1. Si2CSn in Fmm2, uniaxial ε_[001] = +2%, ε_⊥ = 0: DFT (r2SCAN) mean distance to the nearest neighbour 2.005 Å, shortest distance from C to its first shell of neighbours 1.926 Å, longest distance from C to its first shell of neighbours 1.926 Å
2. MgCdSe2 in P3m1, in the MgZnSe2 lattice: DFT (PBEsol) mean distance to the nearest neighbour 2.489 Å, mean distance from the Cd site to its 4 nearest neighbours 2.541 Å
3. B2 PdCu in Pm-3m, uniaxial ε_[110] = +2%, ε_⊥ = 0: DFT (PBEsol) mean distance to the nearest neighbour 2.565 Å, shortest distance from Cu to its first shell of neighbours 2.565 Å, longest distance from Cu to its first shell of neighbours 2.600 Å
4. YAgSeTe in R3m, in the LaAgSeTe lattice: PBE+D3(BJ) mean distance to the nearest neighbour 2.882 Å, mean distance from the Y site to its 6 nearest neighbours 3.050 Å
5. NbAl3 (niobium trialuminide) in I4/mmm, in the CuAl3 lattice: DFT (PBEsol) mean distance to the nearest neighbour 2.754 Å, mean distance from the Nb site to its 12 nearest neighbours 2.754 Å
6. Au4InBi in R3, on the lattice of Au4InSn: DFT (r2SCAN) mean distance to the nearest neighbour 2.829 Å, mean distance from the Bi site to its 16 nearest neighbours 3.296 Å
7. Fe2P-type Pt2Ge in P-62m, (10-10) surface, 11.8 Å film: DFT (PBE) mean distance to the nearest neighbour 2.501 Å, distance between the film's outermost nuclei 10.11 Å, shortest distance between two atoms 2.391 Å
8. PtSnO2 in R-3m, on the lattice of PtCoO2: DFT (PBEsol) mean distance to the nearest neighbour 1.871 Å, mean distance from the Sn site to its 6 nearest neighbours 1.968 Å
9. Zr2HfC in P63/mmc, in the Zr2RuC lattice: DFT (PBEsol) mean distance to the nearest neighbour 2.381 Å, mean distance from the Hf site to its 6 nearest neighbours 2.860 Å
10. MoAu3 in Fm-3m: DFT (PBEsol) (remark: not the ground state; doubtful) mean distance to the nearest neighbour 2.784 Å, mean distance from Mo to its 8 nearest neighbours 2.784 Å
11. Si2GeSn in Pmm2, ε_biax = +2.25% in the (001) plane, all other strains zero: DFT (PBEsol) mean distance to the nearest neighbour 2.485 Å, shortest distance from Ge to its first shell of neighbours 2.470 Å, longest distance from Ge to its first shell of neighbours 2.628 Å
12. BN (boron nitride) in Fmm2, isolated sheet, 4 monolayers: rev-vdW-DF2 mean distance to the nearest neighbour 1.450 Å, height between the outermost atoms 9.973 Å, mean spacing of the layers 3.324 Å
13. monoclinic silver carbonate, (001) face, 4.9 Å thick layer: DFT (r2SCAN) mean distance to the nearest neighbour 1.557 Å, distance between the film's outermost nuclei 3.386 Å, shortest distance between two atoms 1.270 Å
14. rock-salt rubidium chloride in Fm-3m, (001) face, 13.1 Å thick layer: DFT (PBEsol) (remark: doubtful) mean distance to the nearest neighbour 3.247 Å
15. VNbCN in P3m1, in the HfNbCN lattice: DFT (PBEsol) mean distance to the nearest neighbour 2.212 Å, mean distance from the V site to its 6 nearest neighbours 2.209 Å
16. ZnBi in Pbca, (001) face, 8.3 Å thick layer: DFT (PBEsol) mean distance to the nearest neighbour 2.618 Å, distance between the film's outermost nuclei 6.244 Å, shortest distance between two atoms 2.522 Å
17. TaHf2C3 in P-3m1, in the TaNb2C3 lattice: DFT (PBEsol) mean distance to the nearest neighbour 2.212 Å, mean distance from the Hf site to its 6 nearest neighbours 2.240 Å
18. NaZnAs in P4/nmm, ε_biax = -2.25% in the (001) plane, all other strains zero: DFT (PBEsol) mean distance to the nearest neighbour 2.696 Å, shortest distance from As to its first shell of neighbours 2.546 Å, longest distance from As to its first shell of neighbours 2.546 Å
19. AgAuSn in R3m, in the AgInSn lattice: DFT (r2SCAN) mean distance to the nearest neighbour 2.923 Å, mean distance from the Au site to its 12 nearest neighbours 3.157 Å
20. CaGa in Cmcm, on the lattice of CaSi: DFT (PBEsol) mean distance to the nearest neighbour 2.752 Å
21. β-lithium antimonide, under +1.8% shear between [001] and [110]: DFT (r2SCAN) mean distance to the nearest neighbour 2.803 Å, shortest distance from Sb to its first shell of neighbours 2.802 Å, longest distance from Sb to its first shell of neighbours 2.856 Å
22. zinc-blende AlP in F-43m, +2% biaxial strain in the (001) plane, other dimensions held: DFT (PBEsol) mean distance to the nearest neighbour 2.399 Å, shortest distance from Al to its first shell of neighbours 2.399 Å, longest distance from Al to its first shell of neighbours 2.399 Å
23. MoFe in Cmme, (010) face, 6.3 Å thick layer: DFT (PBEsol) mean distance to the nearest neighbour 2.524 Å, distance between the film's outermost nuclei 4.231 Å, shortest distance between two atoms 2.447 Å
24. vacancy-ordered double perovskite rubidium hexachlorozirconate, in the Rb2TiCl6 lattice: DFT (r2SCAN) mean distance to the nearest neighbour 2.699 Å, mean distance from the Zr site to its 6 nearest neighbours 2.462 Å
25. FeCoB2 in Pmn21, (100) face, 7.5 Å thick layer: DFT (PBEsol) mean distance to the nearest neighbour 1.925 Å, distance between the film's outermost nuclei 5.903 Å, shortest distance between two atoms 1.789 Å
26. OsS2 (osmium disulfide) in Pa-3, in the FeS2 lattice: DFT (PBEsol) mean distance to the nearest neighbour 2.149 Å, mean distance from the Os site to its 6 nearest neighbours 2.234 Å
27. Cu, (110) film, about 8 Å thick, with Ni for the outermost Cu: DFT (PBEsol) mean distance to the nearest neighbour 2.396 Å, height between the outermost atoms 5.990 Å, distance from a replaced site to the nearest atom of the rest of the film 2.377 Å
28. 2H-silicon carbide in P63mc, ε_biax = +1.6% in the (11-20) plane, all other strains zero: DFT (PBEsol) mean distance to the nearest neighbour 1.898 Å, shortest distance from Si to its first shell of neighbours 1.898 Å, longest distance from Si to its first shell of neighbours 1.924 Å
29. PdZnAl4 in I422, (100) face, 9.3 Å thick layer: DFT (PBE) mean distance to the nearest neighbour 2.541 Å, distance between the film's outermost nuclei 7.252 Å, shortest distance between two atoms 2.507 Å
30. SnSiO4 in I-4, in the GeSiO4 lattice: DFT (r2SCAN) mean distance to the nearest neighbour 1.675 Å, mean distance from the Sn site to its 4 nearest neighbours 1.936 Å